Computed values

CuB2O4 (Pbam)
functional: r²SCAN+U+rVV10
highest magnetic moment on any atom: 0.74 μ_B
magnetization: 0.00 T
energy gain of the FM state over the most stable alternative spin configuration: -4 meV per magnetic atom

YAgW2O8 (C2/m)
functional: r2SCAN meta-GGA
optical permittivity ε$_{opt}$: 4.46
ionic permittivity: 11.0
refractive index: 2.11
linear birefringence: 0.118
optical reflectivity at photon energies below E$_{g}$: 0.128
high-frequency polarizability α$_{∞}$: 19.5 Å³ per formula unit

ordered MgSe$_{0.5}$S$_{0.5}$ (P$\bar{4}$m2, tetragonal)
functional: r2SCAN meta-GGA
effective longitudinal optical phonon frequency: 48 meV

Cs$_{2}$PbCl$_{2}$At$_{2}$ (I4/mmm, tetragonal)
functional: BEEF-vdW
cell volume per atom: 49.1 Å³ per atom